Crystal, Space group, Theory, Magnetic moment [μB/formula unit]
GaIrO4, I41md, r2SCAN, 0.00